## tetragonal Be$_{4}$Pd$_{5}$Ta (P4/mmm)
r2SCAN results
unit cell volume (Z = 1): 120.8 Å³
volume per atom: 12.08 Å³

## orthorhombic Ge$_{3}$SbTh$_{4}$ (Cmmm)
r2SCAN results
unit cell volume: 469.9 Å³
number of atoms in the cell: 16
volume per atom: 29.37 Å³

## FrZnI$_3$ (P6$_3$/mmc, hexagonal)
r2SCAN results
unit cell volume: 413.4 Å³
number of formula units Z: 2
volume per atom: 41.34 Å³

## tetragonal AsNi$_{6}$Sn (P4/mmm)
PBEsol results
unit cell volume (Z = 1): 93.91 Å³

## tetragonal pentatungsten trisilicide (I4/mcm)
PBEsol results
unit cell volume (32 atoms): 454.8 Å³

## Hg2SeTe (P3m1)
LDA results
unit cell volume: 122.5 Å³
number of atoms in the cell: 4

## Sn2SeS (P4/mmm)
PET-MAD-S 1.6 (machine-learned potential) results
unit cell volume: 104.5 Å³
number of atoms in the cell: 4
volume per atom: 26.12 Å³

## tetragonal FePdPt$_{4}$ (P4/mmm)
MACE-MPA-0 (machine-learned potential) results
unit cell volume: 90.57 Å³
number of formula units Z: 1

## Dy3Ni3P4 (I-43d)
PBE results
unit cell volume: 680.4 Å³
number of formula units Z: 4
volume per atom: 17.01 Å³

## LiMg4B3N6 (Im-3m)
PBEsol results
unit cell volume (Z = 2): 289.7 Å³
volume per atom: 10.35 Å³

## hexagonal GaNTi$_{2}$ (P6$_{3}$/mmc)
r2SCAN results
unit cell volume: 103.1 Å³
number of formula units Z: 2

## A15 IrV$_{3}$ (Pm$\bar{3}$n)
HSE06 results
unit cell volume: 105.8 Å³
number of formula units Z: 2
volume per atom: 13.23 Å³

## wurtzite BP (P63mc)
rSCAN results
unit cell volume: 46.51 Å³
number of atoms in the cell: 4

## cubic Cu$_{3}$S$_{4}$Sb (P$\bar{4}$3m)
PET-OMAD-S (machine-learned potential) results
unit cell volume (8 atoms): 151.7 Å³

## spinel cadmium aluminum sulfide
r2SCAN+rVV10 results
unit cell volume: 1080 Å³
number of formula units Z: 8

## monoclinic NbSi$_{8}$W$_{3}$ (C2/m)
PET-OMat-S (machine-learned potential) results
unit cell volume (24 atoms): 334.7 Å³

## orthorhombic Ge$_{2}$SeTe$_{2}$ (Cmc2$_{1}$)
r2SCAN+rVV10 results
unit cell volume (20 atoms): 523.0 Å³

## monoclinic Bi$_{2}$CaMn$_{2}$ (P2$_{1}$/m)
SevenNet-l3i5 (machine-learned potential) results
remark: not the ground state
unit cell volume: 254.4 Å³
number of formula units Z: 2

## rhombohedral Zr$_{6}$Pb$_{2}$C$_{3}$H$_{4}$ (R$\bar{3}$m)
r2SCAN results
unit cell volume (hexagonal axes, 45 atoms): 640.4 Å³

## Ba2BiO2(PO4) (Cmc21)
r2SCAN results
unit cell volume (Z = 4): 727.2 Å³
volume per atom: 18.18 Å³

## LiTiRhSn (F-43m)
r2SCAN results
unit cell volume: 246.7 Å³
number of atoms in the cell: 16

## tetragonal BiO$_{3}$Sb (P4$_{1}$)
r2SCAN results
unit cell volume: 321.4 Å³
number of atoms in the cell: 20
volume per atom: 16.07 Å³

## tetragonal Ga$_{2}$GeMgN$_{4}$ (I$\bar{4}$2m)
r2SCAN+rVV10 results
unit cell volume (Z = 2): 183.4 Å³

## hcp copper
LDA results
unit cell volume (2 atoms): 22.24 Å³

## tetragonal BaHO$_{2}$Y (P4/mmm)
r2SCAN results
unit cell volume (5 atoms): 82.00 Å³

## orthorhombic HfN$_{2}$Zr$_{3}$ (Amm2)
r2SCAN results
unit cell volume: 191.3 Å³
number of formula units Z: 2
volume per atom: 15.94 Å³

## orthorhombic BaO$_{6}$SrZr$_{2}$ (Imm2)
r2SCAN results
unit cell volume: 288.5 Å³
number of atoms in the cell: 20
volume per atom: 14.43 Å³

## Ir2Si3 (P21/m)
r2SCAN results
unit cell volume (Z = 2): 145.3 Å³

## WC-type vanadium(III) nitride (P$\bar{6}$m2)
PBEsol results
unit cell volume (2 atoms): 16.68 Å³
volume per atom: 8.338 Å³

## tetragonal Ru$_{2}$Si$_{2}$Sr (I4/mmm)
HSE03 results
unit cell volume (Z = 2): 182.8 Å³
volume per atom: 18.28 Å³

## tetragonal PPd$_{5}$Sc (P4/mmm)
r2SCAN results
unit cell volume (Z = 1): 107.5 Å³
volume per atom: 15.35 Å³

## tetragonal InIr$_{5}$Nb$_{4}$ (P4/mmm)
r2SCAN results
unit cell volume (10 atoms): 160.4 Å³